HSE06 hybrid DFT gives ordered Mg$_{0.5}$Zn$_{0.5}$O (Pmma, No. 51) a computed band gap of 4.34 eV. When Mg0.5Zn0.5O (alloy) is measured, the band gap is 4.5 eV (film).